With r2SCAN, we obtain for La3Mg4Rh4 (Immm) a plasma frequency of 3.31 eV, a rms Fermi velocity of 4.61 ×10⁵ m/s, a resistivity times mean free path of 22.5 ×10⁻¹⁶ Ω m², a lowest plasma frequency of 2.78 eV, a highest plasma frequency of 3.61 eV and a resistivity times mean free path along best axis of 19.2 ×10⁻¹⁶ Ω m².
Calculations on BaNiSn3 (I4mm) with PBEsol + SOC yield a resistivity rise at 300 K of 0.35 % per K, a resistivity at 77 K of 3.9 μΩ cm, a resistivity of 8nm wire along best of three axes at 300 K of 40 μΩ cm, a current weighted mean free path at 300 K of 11 nm, a Drude lifetime at 300 K of 15 fs and an electronic thermal conductivity by Wiedemann Franz at 300 K of 36 W/(m K).
Calculations on CsNdF4 (P4/mmm) with r2SCAN yield an electron mass (in the ab plane) of 0.71 m_e and an electron mass (along c) of 1.2 m_e.
Calculations on C32H16Cl2N8Sn (P-1) with r2SCAN+rVV10 yield a mean electron effective mass of 2.40 m_e.
With HSE06, we obtain for In2GaBNP3 (P1) (+2% (010) biaxial strain, out-of-plane dimension fixed) a calculated band gap of 0.7 eV.
With r2SCAN, we obtain for TaCr4Ga (F-43m) a formation energy of 0.2 eV/atom.
Calculations on Li4Al3Ge3O12Cl sodalite with r2SCAN yield an electrons per atom (filled shells, O 2p) of 5.2, a band centre from the valence band top (filled shells, O 2p) of -1.95 eV, an electrons per atom (filled shells, Cl 3p) of 5.7 and a band centre from the valence band top (filled shells, Cl 3p) of -0.04 eV.
With r2SCAN+rVV10, we obtain for hexagonal Ti3Al (10-10)/cubic SnTe (100) a shortest distance across of 2.66 Å and an interface dipole of -0.47 eV.
Calculations on Ag2CdSiSe3S (Cm) with r2SCAN + SOC (remark: The undoped crystal's own electrons and holes change the coefficient by 10 μV/K or more up to 10¹⁸ per cm³ at 900 K, and the second set's often at heavier doping and lower temperature too. Those values hang on the gap, and on giving electrons and holes the same relaxation time. r2SCAN usually makes a gap too narrow. HSE06 gives these bands a gap of 1.51 eV) yield a undoped conductivity over relaxation time (best conducting, 600 K) of 0.00069 ×10¹⁸ per Ω m s, a undoped conductivity over relaxation time (best conducting, 900 K) of 0.026 ×10¹⁸ per Ω m s, a undoped conductivity over relaxation time (second, 600 K) of 0.00065 ×10¹⁸ per Ω m s, a undoped conductivity over relaxation time (second, 900 K) of 0.025 ×10¹⁸ per Ω m s, a undoped conductivity over relaxation time (third, 600 K) of 0.00046 ×10¹⁸ per Ω m s and a undoped conductivity over relaxation time (third, 900 K) of 0.018 ×10¹⁸ per Ω m s.
With r2SCAN, we obtain for the (12-2) facet of Cu3Nb2O8 (P-1) (outermost layer CuO3, subsurface CuNb2O2, from the bulk band edges) a surface electron affinity of 5.3 eV.
Calculations on the InAlN (18.75% In)/AlGaN (50% Al) heterojunction on GaN(0001) with HSE06 + SOC yield an electron barrier from the first layer into the second of 0.278 eV and a calculated second layer's gap of 4.121 eV.
With r2SCAN, we obtain for Zr2GaC (R3m) an electrons per atom (filled shells, Zr 4d) of 2.9, a band centre from the Fermi level (filled shells, Zr 4d) of -2.35 eV, an electrons per atom (filled shells, Ga 4s) of 1.3, a band centre from the Fermi level (filled shells, Ga 4s) of -5.61 eV, an electrons per atom (filled shells, Ga 4p) of 2.2 and a band centre from the Fermi level (filled shells, Ga 4p) of -1.80 eV.
Calculations on ZnGaPS (R3m) with r2SCAN (remark: signs depend on the cell's orientation) yield a Pockels coefficient (r33) of -1.82 pm/V, a Pockels coefficient (r22) of 1.25 pm/V, a Pockels coefficient (r51) of 1.06 pm/V and a Pockels coefficient (r13) of 0.96 pm/V.
Calculations on KGd2AgS4 (Cmcm) with r2SCAN yield a mean electron effective mass of 1.00 m_e.
With HSE06 + SOC, we obtain for positive charge carriers (holes) in Ag3AsS4 (Pmn2_1) a Seebeck coefficient at 900 K (doping 1e+18 per cm³) of 738 μV/K, a Seebeck coefficient at 900 K (doping 1e+19 per cm³) of 540 μV/K, a Seebeck coefficient at 900 K (doping 1e+20 per cm³) of 345 μV/K and a Seebeck coefficient at 900 K (doping 1e+21 per cm³) of 164 μV/K.
With r2SCAN, we obtain for ScAg3 (Pmmn) a resistivity at 300 K (a) of 12 μΩ cm, a resistivity at 300 K (b) of 9.8 μΩ cm and a resistivity at 300 K (c) of 18 μΩ cm.
With r2SCAN, we obtain for Tb4PtGa12 (Im-3m) a reflectance (450 nm) of 62 %, a reflectance (550 nm) of 60 %, a reflectance (633 nm) of 61 % and a reflectance (650 nm) of 61 %.
With HSE06, we obtain for cubic ThTaN3 a calculated band gap of 0.9 eV.
Calculations on cubic ScNi2 (100)/HfO2 (100) (Pca2_1) with r2SCAN+rVV10 yield a shortest distance across of 1.96 Å and an interface dipole of -0.469 eV.
Calculations on Y3IrI3 (P21/m) with HSE06 yield a calculated band gap with spin-orbit coupling of 0.00 eV.
With r2SCAN+rVV10, we obtain for C6H6Br3N (P2_1/m) a mean phonon frequency (C) of 848 cm-1, a mean phonon frequency (H) of 1683 cm-1, a mean phonon frequency (N) of 741 cm-1 and a mean phonon frequency (Br) of 105 cm-1.
Calculations on FrKPo2 (P-6m2) with r2SCAN+rVV10 yield an electrons per atom (filled shells, K 3p) of 6.0, a band centre from the valence band top (filled shells, K 3p) of -14.16 eV, an electrons per atom (filled shells, Po 6p) of 4.7 and a band centre from the valence band top (filled shells, Po 6p) of -1.30 eV.
Calculations on WO(PO4) (Pna21) with r2SCAN+U yield a gap slope with pressure of 1.0 meV/GPa, a calculated gap slope with log volume of -0.07 eV, a calculated least direct gap slope with log volume of -0.25 eV, a log moment slope with log volume of 0.15 and a hydrostatic bulk modulus of 67.7 GPa.
Calculations on ScPO4 (P6_422) with r2SCAN shifted to the HSE06 gap yield an onset of direct absorption at 1 per μm of 6.96 eV, a calculated onset above band gap of 0.10 eV, an onset of direct absorption at 10 per μm of 7.02 eV, a direct absorption at 589 nm of 0.00 per μm and an efficiency of an ideal solar cell 0.5 μm thick by direct absorption of 0.0 %.